First-principles data

GGA-PBEsol run on t-lanthanum vanadate finished: volume of the conventional unit cell = 358.3 Å³, number of formula units Z = 4, volume per atom = 14.93 Å³
MS2 run on Pb2SiGeO6 (Fm-3m) finished: volume of the conventional unit cell = 428.3 Å³, number of formula units Z = 4
HSE06+D3 run on C6H10ClNPbS2 (P-1) finished: volume of the conventional unit cell = 510.0 Å³, number of atoms in the cell = 42
r2SCAN+rVV10 run on ordered GeTe0.5S0.5 (Pmc21) finished: volume of the conventional unit cell = 198.8 Å³, number of atoms in the cell = 8, volume per atom = 24.85 Å³
LDA run on boron antimonide (Fmm2) finished: volume of the conventional unit cell (Z = 4) = 173.9 Å³
HSE run on In2Ga3P2Sb3 (Cm) finished: volume of the conventional unit cell = 546.7 Å³, number of formula units Z = 2
LDA run on InAlS3 (C2/m) finished: volume of the conventional unit cell = 438.2 Å³, number of formula units Z = 4, volume per atom = 21.91 Å³
GGA-PBEsol run on TaNbP2 (P-6m2) finished: volume of the conventional unit cell (12 atoms) = 186.4 Å³
r²SCAN run on RaBaHf2O6 (P4/mmm) finished: volume of the conventional unit cell (Z = 1) = 147.9 Å³
r2SCAN+rVV10 run on LiAgI2 (Pmc21) finished: volume of the conventional unit cell = 265.7 Å³, number of atoms in the cell = 8
r2SCAN+rVV10 run on ScNiAs (F-43m) finished: volume of the conventional unit cell = 192.6 Å³, number of formula units Z = 4
HSE12s run on Al4P3As (R-3m) finished: volume of the conventional unit cell (hexagonal axes) = 394.0 Å³, number of formula units Z = 3
r²SCAN run on CaMg2Ga2N4 (Cm) finished: volume of the conventional unit cell (Z = 2) = 224.7 Å³
r²SCAN run on Hf8S (P-62m) finished: volume of the conventional unit cell = 187.4 Å³, number of formula units Z = 1
GGA-PBEsol run on α-quartz SiO2 (P3121) finished: volume of the conventional unit cell = 116.1 Å³, number of atoms in the cell = 9
MACE-MPA-0 (machine-learned potential) run on Zn7S3Se4 (Imm2) finished: volume of the conventional unit cell = 621.1 Å³, number of atoms in the cell = 28
r2SCAN+rVV10 run on AuAlS2 (P3221) finished: volume of the conventional unit cell (12 atoms) = 246.0 Å³, volume per atom = 20.50 Å³
r2SCAN+rVV10 run on La2InGe2 (P4/mbm) finished: volume of the conventional unit cell = 261.4 Å³, number of formula units Z = 2, volume per atom = 26.14 Å³
r2SCAN+D4 run on silicon monotelluride (P-3m1) finished: volume of the conventional unit cell (Z = 2) = 135.1 Å³, volume per atom = 33.77 Å³
rVV10 run on C4H11NO2S (Pmn21) finished: volume of the conventional unit cell = 322.9 Å³, number of atoms in the cell = 38
HSE run on Cs2RuO2Cl4 (I4/mmm) finished: volume of the conventional unit cell (18 atoms) = 553.1 Å³
r²SCAN run on Fe3Sb (P63/mmc) finished: volume of the conventional unit cell = 115.0 Å³, number of formula units Z = 2
r2SCAN+rVV10 run on Cs2CuInBr6 (Fm-3m) finished: volume of the conventional unit cell (40 atoms) = 1226 Å³, volume per atom = 30.66 Å³
RPBE run on ordered Hf0.5Zr0.5O2 (Cmmm) finished: volume of the conventional unit cell (12 atoms) = 157.9 Å³
r2SCAN+rVV10 run on Cs2TiN2 (Ibam) finished: volume of the conventional unit cell = 486.6 Å³, number of formula units Z = 4, volume per atom = 24.33 Å³
GGA-PBEsol run on SrAlGaS4 (I222) finished: volume of the conventional unit cell (14 atoms) = 319.0 Å³, volume per atom = 22.79 Å³
r²SCAN run on tetragonal barium tetrafluorostannate finished: volume of the conventional unit cell = 208.7 Å³, number of formula units Z = 2
r²SCAN run on Ta4RhFe3 (P4/mmm) finished: volume of the conventional unit cell = 118.9 Å³, number of atoms in the cell = 8, volume per atom = 14.86 Å³
HISS+SOC run on MgCu5 (P6/mmm) finished: volume of the conventional unit cell (Z = 1) = 85.20 Å³
r²SCAN run on LaAuSn (P63mc) finished: volume of the conventional unit cell = 158.2 Å³, number of formula units Z = 2
SCAN run on SrPbFeNbO6 (F-43m) (remark: not the ground state) finished: volume of the conventional unit cell (40 atoms) = 504.5 Å³
r²SCAN run on YAuIn5 (P4/mmm) finished: volume of the conventional unit cell = 170.9 Å³, number of formula units Z = 1